We ran DFT (r2SCAN) on RbBiB2O6 (space group Ama2) and found that its total magnetic moment is 0.00 μB per formula unit.

When orthorhombic PtSiS (space group #29) is calculated with DFT (r2SCAN), the total magnetic moment is 0.00 μB per formula unit.

When MoCoSi (space group F-43m) is calculated with DFT-PBEsol (remark: another spin order may be lower), the total magnetic moment is 0.56 μB per formula unit.

We ran DFT (r2SCAN) on orthorhombic SrSnN₂ (space group #33) and found that its total magnetic moment is 0.00 μB per formula unit.